Q: What does r2SCAN give for Sc6Bi2PS3 (space group C2/m)?
A: The mean distance from Bi to its 6 nearest neighbours is 2.908 Å.